Simulation summary

Within r2SCAN, PdP2O6 (Pmna) is found to have an electric field gradient (EFG) Vzz at phosphorus nuclei of -6.12 ×10²¹ V/m² and a phosphorus electric field gradient (EFG) asymmetry parameter of 0.84. Within r2SCAN, WNi9In2 (P4/mmm, No. 123) is found to have an electric field gradient (EFG) Vzz at tungsten nuclei of 3.89 ×10²¹ V/m², a tungsten electric field gradient (EFG) asymmetry parameter of 0.00, an electric field gradient (EFG) Vzz at indium nuclei of 1.07 ×10²¹ V/m², an indium electric field gradient (EFG) asymmetry parameter of 0.00, a magnitude of the In quadrupole coupling constant of 19.9 MHz and a highest pure quadrupole resonance frequency of indium of 3.32 MHz. Within r²SCAN+rVV10, CaYAgTe2S (Cmcm) is found to have an electric field gradient (EFG) Vzz at yttrium nuclei of -1.67 ×10²¹ V/m², an yttrium electric field gradient (EFG) asymmetry parameter of 0.82, an electric field gradient (EFG) Vzz at tellurium nuclei of 14.6 ×10²¹ V/m², a tellurium electric field gradient (EFG) asymmetry parameter of 0.12, an electric field gradient (EFG) Vzz at sulfur nuclei of 4.09 ×10²¹ V/m² and a sulfur electric field gradient (EFG) asymmetry parameter of 1. Within r2SCAN, Ce2N2Se (P-3m1, No. 164) is found to have an electric field gradient (EFG) Vzz at selenium nuclei of 3.99 ×10²¹ V/m² and a selenium electric field gradient (EFG) asymmetry parameter of 0.00. Within r2SCAN, stannite-type Cu2FeGeSe4 is found to have an electric field gradient (EFG) Vzz at copper nuclei of -1.00 ×10²¹ V/m², a copper electric field gradient (EFG) asymmetry parameter of 0.06, a magnitude of the Cu quadrupole coupling constant of 5.29 MHz, a highest pure quadrupole resonance frequency of copper of 2.65 MHz, an electric field gradient (EFG) Vzz at iron nuclei of -11.2 ×10²¹ V/m² and an iron electric field gradient (EFG) asymmetry parameter of 0.03. CuMoC2O4NH5 (P-1, No. 2) was studied in r2SCAN, where its electric field gradient (EFG) Vzz at nitrogen nuclei equals -5.65 ×10²¹ V/m², its nitrogen electric field gradient (EFG) asymmetry parameter equals 0.38, its magnitude of the N quadrupole coupling constant equals 2.79 MHz, its highest pure quadrupole resonance frequency of nitrogen equals 2.36 MHz, its electric field gradient (EFG) Vzz at copper nuclei equals -13.3 ×10²¹ V/m² and its copper electric field gradient (EFG) asymmetry parameter equals 0.27. Mn3RhAl4 (P2/m, No. 10) was studied in r2SCAN, where its electric field gradient (EFG) Vzz at rhodium nuclei equals -3.80 ×10²¹ V/m² and its rhodium electric field gradient (EFG) asymmetry parameter equals 0.93. Within r2SCAN, RaGa2As2O7 (R32, No. 155) is found to have an electric field gradient (EFG) Vzz at arsenic nuclei of -25.7 ×10²¹ V/m², an arsenic electric field gradient (EFG) asymmetry parameter of 0.00, a magnitude of the As quadrupole coupling constant of 194 MHz and a highest pure quadrupole resonance frequency of arsenic of 96.8 MHz.